{"formula": "YBi2InO6", "sg": "P21/c", "case": "at 300 K", "xc": "r²SCAN", "cubic force at classical thermal amplitudes (% of harmonic)": 16, "percentage contribution of four-phonon processes to the scattering of heat-carrying phonons": 15, "100 × κC/(κP + κC)": 13}
{"formula": "tetragonal In2GaBi", "sg": "P4/mmm", "xc": "r2SCAN+rVV10", "imaginary dielectric function ε2 (interband only) at 0.5 eV": 84, "imaginary dielectric function ε2 (interband only) at 0.75 eV": 88, "imaginary dielectric function ε2 (interband only) at 1 eV": 76, "imaginary dielectric function ε2 (interband only) at 1.25 eV": 65, "imaginary dielectric function ε2 (interband only) at 1.5 eV": 50, "imaginary dielectric function ε2 (interband only) at 2 eV": 24}
{"formula": "triclinic C4H5N3S", "sg": "P-1", "xc": "r2SCAN+rVV10", "elastic shear modulus [GPa]": 5.3, "Young's modulus (Y) [GPa]": 14.2, "Poisson's ratio": 0.33, "mass density [g/cc]": 1.57, "bulk modulus (K) [GPa]": 12.2, "Ranganathan–Ostoja-Starzewski anisotropy index": 7.4}
{"formula": "tetragonal Sn3CGe2", "sg": "I-4m2", "xc": "PBEsol", "near-Fermi-level density of states (DOS, window half-width ≈ 0.2 eV) [states/eV per atom]": 0.167, "G_Hill [GPa]": 33.51, "Young's modulus E in the Hill approximation [GPa]": 86.26, "elastic constant C11 [GPa]": 111.6, "elastic constant C12 [GPa]": 42.68, "elastic constant C13 [GPa]": 49.40}